First-principles data

BeV$_{2}$O$_{6}$ (I4/mmm), temperature: 800
functional: PET-OMAD corrected by PBEsol, by classical dynamics at 300 K
linear thermal expansivity at 300 K by molecular dynamics using an interatomic potential corrected by density functional theory: -13.1 ×10⁻⁶ K⁻¹